DFT (r2SCAN) gives CrRuIr2 [P4/mmm] a magnetic polarization J of 0.19 T and a spin polarization ratio at the Fermi level of 13 %.

DFT (r2SCAN) gives LaCeHgO2 [I4mm] a magnetic polarization J of 0.14 T and a spin polarization ratio at the Fermi level of 38 %.